DFT results

Compound, Symmetry, Theory, Result
SnCdS2, P-3m1, TM, volume of the unit cell (4 atoms) 89.44 Å³
trigonal Sc9In2GaN3, P-3m1, r2SCAN meta-GGA, unit cell volume 261.8 Å³; number of atoms in the cell 15
rhombohedral SrPbS2, R-3m, r2SCAN meta-GGA, volume of the unit cell (hexagonal axes) 327.6 Å³; number of atoms in the cell 12
spinel Sn3N4, Fd-3m, r2SCAN meta-GGA, unit cell volume (Z = 8) 738.0 Å³; volume per atom 13.18 Å³
tetragonal IrCuAl2, P4mm, PET-OMat-S (machine-learned potential), unit cell volume (4 atoms) 56.42 Å³
cubic CdSrHg2, Fm-3m, DFT-LDA, conventional cell volume 367.4 Å³; number of atoms in the cell 16
tetragonal Pb2ZnTcO6, I4/m, r2SCAN meta-GGA, cell volume (20 atoms) 249.6 Å³; volume per atom 12.48 Å³
monoclinic IrAu2Zn6, C2/m, r2SCAN meta-GGA, volume of the conventional unit cell 261.7 Å³; number of formula units Z 2
EuB2OF6, P1, r2SCAN meta-GGA, unit cell volume 111.8 Å³; number of formula units Z 1
orthorhombic MoNbS4, Pmmn, r2SCAN+D3(BJ), volume of the unit cell (12 atoms) 224.1 Å³
monoclinic Nb2CoAs, P21/m, r2SCAN meta-GGA, unit cell volume (Z = 2) 123.6 Å³
W (tungsten), -, PBEsol+SOC, unit cell volume 31.42 Å³; number of atoms in the cell 2; volume per atom 15.71 Å³
orthorhombic BaEr2Te4, Pnma, r2SCAN+rVV10, conventional cell volume 971.6 Å³; number of formula units Z 4
hexagonal Ba2Pb, P63/mmc, HSE06 hybrid DFT, unit cell volume 260.2 Å³; number of atoms in the cell 6
orthorhombic ordered Sn0.5Ge0.5O2, Cmmm, rev-vdW-DF2, conventional cell volume 134.7 Å³; number of atoms in the cell 12
LiYGe, F-43m, r2SCAN meta-GGA, unit cell volume 287.3 Å³; number of formula units Z 4; volume per atom 23.94 Å³
triclinic CuPt2ScO6, P-1, r2SCAN meta-GGA, unit-cell volume 223.8 Å³; number of formula units Z 2; volume per atom 11.19 Å³
cubic Co (cobalt), Fm-3m, r2SCAN meta-GGA, volume of the unit cell (4 atoms) 43.60 Å³
Ag8In8OTe15, C2, HSEsol, volume of the unit cell (64 atoms) 2006 Å³; volume per atom 31.35 Å³
trigonal Hf2Ni3CuGa2, P3m1, PET-OMat-S (machine-learned potential), volume of the unit cell (Z = 1) 117.1 Å³
Ni4Ga5, C2/m, r2SCAN meta-GGA, cell volume V (Z = 2) 230.2 Å³; volume per atom 12.79 Å³
orthorhombic Hf2Ti2CN3, Pmmm, DFT (PBEsol), volume of the unit cell (Z = 1) 85.08 Å³
monoclinic BaGa2Ge2O8, P21/c, r2SCAN0, volume of the unit cell (Z = 4) 809.6 Å³
cubic CsK3Au4, Im-3m, AM05, volume of the unit cell 506.1 Å³; number of formula units Z 2